Calculated properties

With r2SCAN, we obtain for Sn2Li5Na (P4/mmm, tetragonal) a unit cell volume of 153.0 Å³ and a number of formula units Z of 1. Calculations on Al7LaN8 (P4/mmm, tetragonal) with PET-OMat-S (machine-learned potential) yield a unit cell volume (16 atoms) of 162.7 Å³ and a volume per atom of 10.17 Å³. Calculations on V6ReHg (Pm-3) with r2SCAN yield a unit cell volume of 113.2 Å³ and a number of formula units Z of 1. Calculations on HfZr3TiN5 (Cm) with PET-MAD-S 1.6 (machine-learned potential) yield a unit cell volume of 231.6 Å³ and a number of formula units Z of 2. Calculations on CaHo2Te2Se2 (P2/m) with r2SCAN+rVV10 yield a volume of the unit cell of 216.1 Å³, a number of formula units Z of 1 and a volume per atom of 30.87 Å³. With r2SCAN, we obtain for Ru4Zr5Mg (P4/mmm, tetragonal) a unit-cell volume (Z = 1) of 181.7 Å³. With HSE06, we obtain for MgB2Te4 (I4/m, tetragonal) a volume of the conventional unit cell of 369.3 Å³, a number of formula units Z of 2 and a volume per atom of 26.38 Å³. With PET-MAD-S 1.6 (machine-learned potential), we obtain for C14 Laves phase Ag2K a unit cell volume (12 atoms) of 289.4 Å³.